Calculated properties

Calculations on PbHg3ZnTe5 (space group R3m) with LDA yield a volume of the conventional unit cell (hexagonal axes) of 1031 Å³, a number of formula units Z of 3 and a volume per atom of 34.38 Å³.

Calculations on InAl3N3As (space group P3m1) with MACE-MPA-0 (machine-learned potential) yield a volume of the conventional unit cell of 115.4 Å³ and a number of formula units Z of 1.

Calculations on L21 TiFe2Sn with PBEsol yield a volume of the conventional unit cell of 211.7 Å³ and a number of formula units Z of 4.

Calculations on HfSnS4 (space group P2/m) with r2SCAN+D3(BJ) yield a volume of the conventional unit cell of 136.6 Å³, a number of atoms in the cell of 6 and a volume per atom of 22.76 Å³.